DFT results

Within DFT-HSE06, an ErBi2O4Br(102) slab (space group P4/mmm) (top layer O, then O and Bi, from the bulk band edges) (remark: 4f levels left out) is found to have a surface ionisation energy of 6.3 eV. BaFeBr4 (space group I4122) was studied in DFT-HSE06, where its max abs(m) in Fe atomic spheres equals 3.55 μB. Within DFT-r2SCAN, a Mo2NiB2(011) slab (space group Immm) (top layer half a plane of Ni, then MoB) is found to have a work function Φ of 4.6 eV. Nb2PdTe6 (space group C2/m) was studied in r2SCAN+rVV10, where its Im ε_inter at ħω = 3 eV equals 13 and its Im ε_inter at ħω = 5 eV equals 8.1. CuAl4GaO8 (space group R3m) was studied in DFT-HSE06, where its Hill shear modulus equals 93.08 GPa, its Young's modulus (Voigt–Reuss–Hill average) equals 242.8 GPa, its highest zone-center phonon frequency of the computed cell equals 806.8 cm^-1, its VRH Poisson's ratio equals 0.304, its polycrystalline P-wave velocity equals 8.439 km s⁻¹ and its isotropic aggregate VS equals 4.476 km s⁻¹. Within DFT-HSE06, La4Pt2CuAg5 (space group Fmm2) is found to have a formation enthalpy of -0.5 eV atom⁻¹. a Ga2CrMoO6(110) slab (space group C2/c) (top layer O, then Cr) was studied in r2SCAN+U, where its O surface-atom displacement along the outward normal, referenced to the slab center equals -0.02 Å. Within DFT-r2SCAN, a Ni4Si(151) slab (space group Cmmm) is found to have an E_surf of 2.0 J m-2.